Calculated properties

Cs2K4Fe2O5 (C2/m) by r2SCAN + SOC -> magnetic anisotropy constant 0.0054 MJ/m³, magnetic anisotropy energy 0.0046 meV per magnetic atom